First-principles data

| Formula | Symmetry | System | Theory | Remark | Enthalpy of solution from the pure element [eV] |
|---|---|---|---|---|---|
| ZrSiSe | P4/nmm, #129 | dilute boron substitutional on selenium (B_Se) | DFT-r2SCAN | with a chemical potential of -1.65 eV for the replaced atom | 2.03 |
| TiCoSi | Pnma | dilute As solute | DFT-r2SCAN | it replaces Si; with a chemical potential of -1.37 eV for the replaced atom | -1.45 |